1. monoclinic SrAs2 (space group #14), temperature: 300: PET-OMAD, anharmonic (SCPH), at 300 K, on a structure that the potential relaxed and DFT didn't equilibrium volume at 300 K (SCPH, MLIP) 26.86 Å^3/atom